First-principles data

| Formula | Symmetry | Method | Voigt–Reuss–Hill shear modulus [GPa] | VRH Young's modulus [GPa] | Single-crystal elastic constant C11 [GPa] | Single-crystal elastic constant C12 [GPa] | Single-crystal elastic constant C13 [GPa] | Single-crystal elastic constant C33 [GPa] |
|---|---|---|---|---|---|---|---|---|
| rhombohedral ordered Zr0.5Ti0.5Sb | #166 | PET-OMat-S (machine-learned potential) | 36.19 | 95.60 | 134.4 | 52.09 | 78.03 | 115.2 |